Crystal; Symmetry; Theory; Refractive index at 589 nm (at 17° from a); Refractive index at 589 nm (at 30° from b); Refractive index at 589 nm (nearly perpendicular to the ab plane)
CuTiPSe5; P-1, #2; r2SCAN+rVV10 shifted to the HSE06 gap; 3.33; 3.43; 3.87